[r²SCAN] Pd2Pt7GaSb2 [Cmmm]: absorption cross section per unit volume of a small sphere in water from 400 to 700 nm = 11 μm²/μm³, absorption cross section per unit volume of a small sphere in water from 700 to 1350 nm = 3.2 μm²/μm³
[r²SCAN] LaZnAl2Si [I4mm]: plasma energy ħω_p = 4.9 eV, ⟨v_F²⟩^(1/2) = 0.62 ×10⁶ m/s, D(EF) including both spins = 0.48 per eV per atom, electron-phonon coupling parameter λep = 0.54, electron-phonon coupling parameter for transport = 0.54, energy below which phonons contribute 50% of the transport coupling constant λtr = 18 meV
[SevenNet-l3i5 (machine-learned potential)] Fe3CoMn2 [P4/mmm], pressurized to 10 GPa: atomic volume = 11 Å³/atom
[linear response in r2SCAN] MgZr3Tc8 [P3m1], spin-orbit: if heavy: electron-phonon coupling parameter λel-ph = 1.13
[r²SCAN] platinous sulfide [P4_2/m], for T = 600 K: lattice heat conductivity = 13 W/m-K, isotope-pure lattice thermal conductivity (LTC) = 14 W/m-K, phonon thermal conductivity κph in grains of size 100 nm = 7.4 W/m-K, lattice thermal diffusivity αL = 5.8 mm²/s, volumetric heat capacity at constant volume = 2.32 MJ/(m³ K), heat-capacity-weighted anharmonic phonon linewidth as a percentage of frequency = 0.41
[r²SCAN] nisbite (nickel diantimonide): elastic constant C11 = 132 GPa, elastic constant C12 = 61.7 GPa, elastic constant C13 = 88.8 GPa, elastic constant C22 = 203 GPa, elastic constant C23 = 41.9 GPa, elastic constant C33 = 147 GPa
[r²SCAN] Ba4RuIr2O10 [Cmc2_1]: shear elastic modulus = 45.6 GPa, Young's modulus = 120 GPa, Poisson's ratio = 0.32, ρ = 7.83 g/cc, B = 108 GPa, elastic anisotropy index Aᵁ = 0.09
[r²SCAN] BaScLiSSe2 [Cmcm]: calculated bandgap = 1.6 eV
[r2SCAN, Reuss's bound at 300 K] C15 ZrMo2 [Fd-3m]: B0 = 194 GPa; vs lab value: bulk modulus = 200.4 GPa
[r2SCAN+rVV10] ordered GaSb0.5P0.5 [P-4m2], for T = 600 K: lattice heat conductivity = 12 W/m-K, isotope-pure lattice thermal conductivity (LTC) = 13 W/m-K, phonon thermal conductivity κph in grains of size 100 nm = 6.1 W/m-K, lattice thermal diffusivity αL = 7.3 mm²/s, volumetric heat capacity at constant volume = 1.69 MJ/(m³ K), heat-capacity-weighted anharmonic phonon linewidth as a percentage of frequency = 1.7
[PBEsol] TaCo4Al5 (110) surface [P4/mmm], film 4.0 angstroms in thickness: E_vac − EF = 4.7 eV
[r²SCAN] Ru2ZrGa [Fm-3m]: L* = 77, a* = -6, b* (CIELAB color) = 12, chroma in the CIE L*a*b* colour space = 13